DFT results

At the DFT-r2SCAN level, rhombohedral Ca3PdCu8 (R3m) shows an electrons per atom (filled shells, Pd 4d) of 9.6, a band centre from the Fermi level (filled shells, Pd 4d) of -2.56 eV, an electrons per atom (filled shells, Cu 3d) of 9.8 and a band centre from the Fermi level (filled shells, Cu 3d) of -3.17 eV.
According to DFT-r2SCAN, rhombohedral PdSi64 (R-3m) has an electrons per atom (filled shells, Pd 4d) of 9.4, a band centre from the valence band top (filled shells, Pd 4d) of -3.99 eV, an electrons per atom (filled shells, Si 3p) of 2.8 and a band centre from the valence band top (filled shells, Si 3p) of -3.83 eV.
At the r2SCAN+U level, PbMn3(PO4)3 (Imma) shows an electrons per atom (filled shells, Pb 6s) of 2.0, a band centre from the valence band top (filled shells, Pb 6s) of -6.22 eV, an electrons per atom (filled shells, Pb 6p) of 0.8, a band centre from the valence band top (filled shells, Pb 6p) of -4.44 eV, an electrons per atom (filled shells, Mn 3d) of 5.1 and a band centre from the valence band top (filled shells, Mn 3d) of -2.83 eV.
At the DFT-r2SCAN level, tetragonal HfSnO4 (I4_1/a) shows an electrons per atom (filled shells, Hf 5d) of 1.6, a band centre from the valence band top (filled shells, Hf 5d) of -3.03 eV, an electrons per atom (filled shells, Sn 5s) of 0.6, a band centre from the valence band top (filled shells, Sn 5s) of -6.00 eV, an electrons per atom (filled shells, Sn 5p) of 0.9 and a band centre from the valence band top (filled shells, Sn 5p) of -3.61 eV.
According to DFT-r2SCAN, tetragonal SrMg2Zn4 (I4/mmm) has an electrons per atom (filled shells, Zn 3d) of 10 and a band centre from the Fermi level (filled shells, Zn 3d) of -7.58 eV.
At the DFT-r2SCAN level, monoclinic Y4CSe (C2/c) shows an electrons per atom (filled shells, Y 4d) of 2.0, a band centre from the Fermi level (filled shells, Y 4d) of -1.91 eV, an electrons per atom (filled shells, C 2p) of 3.4, a band centre from the Fermi level (filled shells, C 2p) of -2.33 eV, an electrons per atom (filled shells, Se 4p) of 4.6 and a band centre from the Fermi level (filled shells, Se 4p) of -4.77 eV.
According to DFT-r2SCAN, trigonal LiNpCu2P2 (P-3m1) has an electrons per atom (filled shells, Np 6d) of 2.5, an electrons per atom (filled shells, Np 5f) of 4.2, a band centre from the Fermi level (filled shells, Np 5f) of -1.11 eV, an electrons per atom (filled shells, Cu 3d) of 9.7, a band centre from the Fermi level (filled shells, Cu 3d) of -3.86 eV and an electrons per atom (filled shells, P 3p) of 4.1.
According to DFT-r2SCAN, monoclinic europium(III) tungstate (C2/c) has an electrons per atom (filled shells, Eu 5d) of 1.1, a band centre from the valence band top (filled shells, Eu 5d) of -3.13 eV, an electrons per atom (filled shells, Eu 4f) of 6.1, a band centre from the valence band top (filled shells, Eu 4f) of -0.86 eV, an electrons per atom (filled shells, W 5d) of 3.1 and a band centre from the valence band top (filled shells, W 5d) of -3.88 eV.
According to DFT-r2SCAN, Cs3PdF6 (P4/mnc) has an electrons per atom (filled shells, Cs 5p) of 5.9, a band centre from the valence band top (filled shells, Cs 5p) of -7.17 eV, an electrons per atom (filled shells, Pd 4d) of 7.9, a band centre from the valence band top (filled shells, Pd 4d) of -2.99 eV, an electrons per atom (filled shells, F 2p) of 5.7 and a band centre from the valence band top (filled shells, F 2p) of -3.50 eV.
At the DFT-r2SCAN level, triclinic KInAs2O7 (P-1) shows an electrons per atom (filled shells, As 4s) of 0.5, a band centre from the valence band top (filled shells, As 4s) of -8.24 eV, an electrons per atom (filled shells, As 4p) of 1.2, a band centre from the valence band top (filled shells, As 4p) of -4.36 eV, an electrons per atom (filled shells, O 2p) of 4.9 and a band centre from the valence band top (filled shells, O 2p) of -2.02 eV.
At the DFT-r2SCAN level, Fe3NiPt4 (Pmma) shows an electrons per atom (filled shells, Fe 3d) of 6.5, a band centre from the Fermi level (filled shells, Fe 3d) of -3.44 eV, an electrons per atom (filled shells, Ni 3d) of 8.8, a band centre from the Fermi level (filled shells, Ni 3d) of -2.06 eV, an electrons per atom (filled shells, Pt 5d) of 9.0 and a band centre from the Fermi level (filled shells, Pt 5d) of -3.73 eV.
At the DFT-r2SCAN level, trigonal V4Mo2Ru3 (P-3m1) shows an electrons per atom (filled shells, V 3d) of 3.8, a band centre from the Fermi level (filled shells, V 3d) of -2.33 eV, an electrons per atom (filled shells, Mo 4d) of 5.4, a band centre from the Fermi level (filled shells, Mo 4d) of -2.58 eV, an electrons per atom (filled shells, Ru 4d) of 7.2 and a band centre from the Fermi level (filled shells, Ru 4d) of -3.24 eV.
At the r2SCAN+rVV10 level, AuSb2H4F16 (P-1) shows an electrons per atom (filled shells, Au 5d) of 9.2, a band centre from the valence band top (filled shells, Au 5d) of -1.89 eV, an electrons per atom (filled shells, Sb 5s) of 0.6, a band centre from the valence band top (filled shells, Sb 5s) of -8.55 eV, an electrons per atom (filled shells, Sb 5p) of 0.8 and a band centre from the valence band top (filled shells, Sb 5p) of -5.19 eV.
According to DFT-r2SCAN, tetragonal ScZnSn2 (P4/mmm) has an electrons per atom (filled shells, Sc 3d) of 2.1, a band centre from the Fermi level (filled shells, Sc 3d) of -2.16 eV, an electrons per atom (filled shells, Zn 3d) of 10, a band centre from the Fermi level (filled shells, Zn 3d) of -7.69 eV, an electrons per atom (filled shells, Sn 5s) of 1.5 and a band centre from the Fermi level (filled shells, Sn 5s) of -7.59 eV.
According to r2SCAN+rVV10, orthorhombic Tl5PS4Br2 (Amm2) has an electrons per atom (filled shells, Br 4p) of 5.3 and a band centre from the valence band top (filled shells, Br 4p) of -2.23 eV.
According to r2SCAN+U+rVV10, cubic Cs2InVBr6 (Fm-3m) has an electrons per atom (filled shells, Cs 5p) of 6.0, a band centre from the valence band top (filled shells, Cs 5p) of -8.17 eV, an electrons per atom (filled shells, In 5s) of 1.8, a band centre from the valence band top (filled shells, In 5s) of -2.65 eV, an electrons per atom (filled shells, In 5p) of 1.0 and an electrons per atom (filled shells, V 3d) of 3.5.
At the DFT-r2SCAN level, tetragonal La2Zr2O5Se2 (I4/mmm) shows an electrons per atom (filled shells, La 5d) of 1.5, a band centre from the valence band top (filled shells, La 5d) of -3.14 eV, an electrons per atom (filled shells, La 4f) of 0.2, a band centre from the valence band top (filled shells, La 4f) of -2.00 eV, an electrons per atom (filled shells, Zr 4d) of 1.8 and a band centre from the valence band top (filled shells, Zr 4d) of -4.62 eV.
According to DFT-r2SCAN, tetragonal HfZr4Ag (P4/mmm) has an electrons per atom (filled shells, Hf 5d) of 3.0, a band centre from the Fermi level (filled shells, Hf 5d) of -1.47 eV, an electrons per atom (filled shells, Zr 4d) of 3.1, a band centre from the Fermi level (filled shells, Zr 4d) of -1.45 eV, an electrons per atom (filled shells, Ag 4d) of 9.7 and a band centre from the Fermi level (filled shells, Ag 4d) of -5.37 eV.
At the DFT-r2SCAN level, triclinic K4PaO5 (P-1) shows an electrons per atom (filled shells, O 2p) of 4.8 and a band centre from the valence band top (filled shells, O 2p) of -1.38 eV.
At the r2SCAN+U+rVV10 level, triclinic CsLiFe2Cl6 (P1) shows an electrons per atom (filled shells, Cs 5p) of 6.0, a band centre from the valence band top (filled shells, Cs 5p) of -7.01 eV, an electrons per atom (filled shells, Fe 3d) of 6.2, a band centre from the valence band top (filled shells, Fe 3d) of -3.59 eV, an electrons per atom (filled shells, Cl 3p) of 5.7 and a band centre from the valence band top (filled shells, Cl 3p) of -2.53 eV.
According to r2SCAN+rVV10, cubic Fr2BiCuBr6 (Fm-3m) has an electrons per atom (filled shells, Bi 6s) of 2.0, a band centre from the valence band top (filled shells, Bi 6s) of -10.83 eV, an electrons per atom (filled shells, Bi 6p) of 2.1, an electrons per atom (filled shells, Cu 3d) of 9.8, a band centre from the valence band top (filled shells, Cu 3d) of -1.20 eV and an electrons per atom (filled shells, Br 4p) of 5.5.
At the DFT-r2SCAN level, cubic NbMn4In (F-43m) shows an electrons per atom (filled shells, In 5p) of 2.7 and a band centre from the Fermi level (filled shells, In 5p) of -3.49 eV.
At the DFT-r2SCAN level, hexagonal Ni6Ge2Sb (P-62m) shows an electrons per atom (filled shells, Sb 5s) of 1.6, a band centre from the Fermi level (filled shells, Sb 5s) of -11.13 eV, an electrons per atom (filled shells, Sb 5p) of 3.6 and a band centre from the Fermi level (filled shells, Sb 5p) of -5.29 eV.
According to r2SCAN+rVV10, orthorhombic C13H11ClCuN3 (Cmc2_1) has an electrons per atom (filled shells, H 1s) of 0.6, a band centre from the valence band top (filled shells, H 1s) of -7.11 eV, an electrons per atom (filled shells, Cl 3p) of 5.6 and a band centre from the valence band top (filled shells, Cl 3p) of -3.53 eV.